Simulation summary

orthorhombic Sc$_7$Co$_2$Te$_2$ (scandium cobalt telluride) in #44 by r2SCAN => energy above hull 30 meV/atom, cohesive energy 4.42 eV/atom, states at Fermi level 0.66 per eV per atom, unenhanced Sommerfeld coefficient 17.2 mJ/(mol K²), density 4.87 g/cm³
BaYCuS3 in Cmcm by r2SCAN => vibrational entropy (50 K) 23.4 J/(mol K), vibrational entropy (100 K) 70.2 J/(mol K), vibrational entropy (200 K) 148.2 J/(mol K), vibrational entropy (298 K) 201.6 J/(mol K), vibrational entropy (600 K) 302.4 J/(mol K), vibrational entropy (1000 K) 378.0 J/(mol K)